With r2SCAN+D3(BJ), we obtain for As₂SSe₂ (#166) (at 4 GPa) a computed lowest direct band-gap energy E_dir of 0.315 eV.